r²SCAN predicts that Al2HfGe (I4/mmm) has a room-temperature resistivity of 20.5 μΩ-cm. r²SCAN gives Tb5As4S (I4/m) a room-temperature resistivity of 19.4 μΩ-cm. PBEsol predicts that double perovskite OsZnBa2O6 has a room-temperature resistivity of 140.0 μΩ-cm. PBEsol + spin-orbit coupling predicts that Pt6CuGa (Fm-3m) has a room-temperature resistivity of 38.0 μΩ-cm. PBEsol gives Au2AgAl (R-3m) a room-temperature resistivity of 8.3 μΩ-cm. PBEsol gives Pd6Ge2Si (P-62m) (on the lattice of Ni6Ge2Si) a room-temperature resistivity of 8.0 μΩ-cm. r²SCAN gives TiRu5Al4 (P4/mmm) a room-temperature resistivity of 12.5 μΩ-cm. r²SCAN gives SrAuIn3 (I4mm) a room-temperature resistivity of 15.0 μΩ-cm. PBEsol gives InScMgSi (Pmmm) a room-temperature resistivity of 18.3 μΩ-cm. r²SCAN gives AlB2-type ScB2 (P6/mmm) a room-temperature resistivity of 8.7 μΩ-cm. In experiments on it, the resistivity is 55 μΩ cm (293 K, approximate, read from a figure). r²SCAN gives Al2Ni6Dy3 (Im-3m) a room-temperature resistivity of 70.0 μΩ-cm. r²SCAN gives C14 Al2Zr (P63/mmc) a room-temperature resistivity of 35.0 μΩ-cm.